crystal  space group  functional  result
cubic potassium hexachlorostannate  Fm-3m  PET-OMAD-S (machine-learned potential)  cell volume (Z = 4) 984.9 Å³
Sc3Ir2Cu  P2/m  GGA-PBEsol  cell volume (Z = 1) 97.80 Å³